DFT results

| compound | space group | system | theory | remark | result |
|---|---|---|---|---|---|
| ScAgBaSe2S | Cmcm | electrons as charge carriers | HSE06 with spin–orbit coupling | - | S at carrier concentration 1e+18 cm⁻³ and T = 300 K -458 uV/K; S at carrier concentration 1e+19 cm⁻³ and T = 300 K -264 uV/K; S at carrier concentration 1e+20 cm⁻³ and T = 300 K -104 uV/K; S at carrier concentration 1e+21 cm⁻³ and T = 300 K -34 uV/K |
| Fe3Mg4Yb4H22 | P-43m | - | r2SCAN | - | electronic density of states at the Fermi level N(E_F) 0.16 per eV per atom |
| Y2In | P63/mmc | - | r2SCAN+rVV10 | - | total magnetic moment per atom 0.30 μB per atom |
| Na2OsO4 | P-62m | - | r2SCAN with spin–orbit coupling | The undoped crystal's own electrons and holes change the coefficient by 10 μV/K or more up to 10¹⁹ per cm³ at 600 K and up to 10²⁰ at 900 K, and the second set's often at heavier doping and lower temperature too. Those values hang on the gap, and on giving electrons and holes the same relaxation time. r2SCAN usually makes a gap too narrow. HSE06 gives these bands a gap of 1.79 eV | S (undoped, 300 K) 895 uV/K; S (undoped, 600 K) 518 uV/K; S (undoped, 900 K) 385 uV/K |
| NaHTe | P21/m | - | LDA | - | ΔH_f -0.41 eV/atom |
| Sn2GePb | I-42d | +1.5% [001] uniaxial strain | r2SCAN | - | mean transverse normal strain -0.490 % |
| titanium tetrafluoride | C2/c | - | r2SCAN+rVV10 | - | mean vibrational wavenumber of the Ti sublattice 352 cm-1; mean vibrational wavenumber of the F sublattice 319 cm-1 |
| Fe4Er2CaGe4 | Immm | - | r2SCAN | 4f moments left out | largest local moment 2.74 μB; saturation magnetisation μ_0M_s 0.00 T; Fermi-level spin polarization magnitude 0.00 %; ferromagnetic stabilization energy relative to the lowest competing magnetic order -99 meV per magnetic atom |